{"formula": "Sc5TiZn6", "sg": "Cmmm", "case": "(100) surface, ending in Sc5TiZn6 over Sc5TiZn6", "xc": "DFT-r2SCAN", "work function [eV]": 3.9}